DFT results

HSE06 with spin-orbit coupling where it matters, averaged at 300 K, over all directions predicts that DyAgTe2 (space group No. 113) (remark: without spin-orbit coupling) has a mean hole mass in HSE06 of 0.41 mₑ.
r²SCAN gives YPd4In2Ga (space group R-3m) a field gradient Vzz (Ga) of -5.52 ×10²¹ V/m², a field gradient's asymmetry (Ga) of 0.00, a quadrupole coupling size (Ga) of 22.8 MHz and a highest NQR line (Ga) of 11.4 MHz.
r2SCAN+rVV10 gives the Y(0001)–1L-InSe interface (remark: the sheet didn't stay whole) a unrelaxed work of separation of 5.171 J/m², a spacing of 1.596 Å, a work function of the contact of 3.326 eV and a change of vacuum level on adding the sheet of 1.814 eV.
r2SCAN+U gives Mn3Ta2O8 (space group No. 88) an energy above hull of 24 meV/atom, a density of 6.96 g/cm³ and a formation energy with spin-orbit coupling of -2.682 eV/atom.
GW (G₀W₀@r2SCAN) gives murdochite-type Ni6MnO8 (space group Fm-3m) a computed band gap of 2.83 eV.
r²SCAN gives Ba2FePbO6 (space group No. 225) (under 9 GPa pressure) (remark: not the ground state) a volume of 13.1 Å³ per atom.
r²SCAN predicts that enargite-type Cu3PSe4 has a band gap's slope at 300 K (by vibrations at a fixed lattice) of -0.07 meV/K, a band gap's zero point shift (by vibrations at a fixed lattice) of -26 meV and a band gap's shift at 300 K (by vibrations at a fixed lattice) of -33 meV.
r2SCAN-L predicts that MoAl5 (space group No. 182) (remark: doubtful: it includes the strain energy of another functional's geometry) has a formation energy of -0.26 eV per atom.